DFT (r2SCAN) gives monoclinic La-Ru-Au compound La4RuAu (space group C2/c, no. 15) a volume of the unit cell (24 atoms) of 717.4 Å³ and a volume per atom of 29.89 Å³.

SevenNet-l3i5 (machine-learned potential) gives monoclinic manganese titanium sulfide (Mn2TiS4) (space group C2/m, no. 12) a volume of the unit cell of 217.9 Å³ and a number of formula units Z of 2.

PW91 gives tetragonal ZrO2 a volume of the unit cell (Z = 2) of 69.13 Å³.

DFT (PBEsol) predicts that tetragonal Cd2HgSeTe2 (space group I-4m2, no. 119) has a volume of the unit cell (Z = 2) of 388.4 Å³.

DFT (PBEsol) predicts that TiMoN (space group P4/nmm) has a volume of the unit cell of 69.65 Å³, a number of formula units Z of 2 and a volume per atom of 11.61 Å³.

DFT (r2SCAN) predicts that tetragonal magnesium indium selenide (MgIn2Se4) (space group I422, no. 97) has a volume of the unit cell of 370.3 Å³, a number of atoms in the cell of 14 and a volume per atom of 26.45 Å³.

DFT (r2SCAN) gives orthorhombic copper indium germanide (Cu6InGe) (space group Pmm2, no. 25) a volume of the unit cell (8 atoms) of 104.9 Å³.

PBE+U predicts that monoclinic sodium chromium iron oxide (Na4Cr3FeO8) (space group C2, no. 5) has a volume of the unit cell of 345.3 Å³, a number of formula units Z of 2 and a volume per atom of 10.79 Å³.